Formula	Symmetry	Theory	Remark	Total spin moment [μB per formula unit]
Ti4S3O3	C2	MS-PBEl	another spin order may be lower	0.78
pyrochlore bismuth zirconate	-	DFT-r2SCAN	-	0.00
NdAlTeO6	P-31c	r2SCAN+rVV10	4f moments left out	0.00
RbK2CoO4	I-42m	r2SCAN+U	-	0.00
Ta4TiVO12	Cm	DFT-PBEsol	another spin order may be lower	2.87
CuGa2Al(NH3)Se5	Pmn21	rev-vdW-DF2	-	0.00
NbSiBi	P4/nmm	DFT-r2SCAN	-	0.00
Ho2Zn(SO4)2(TeO3)2	P-1	DFT-r2SCAN	4f moments left out	0.00
ZrNbC2	R-3m	DFT-r2SCAN	-	0.00
Ni8O9	C2/m	r2SCAN+U	the magnetic order is undecided	2.08
VO2(B)	C2/m	DFT-PBEsol	-	1.00
ZnCo4O5	I-4m2	r2SCAN+U	-	0.00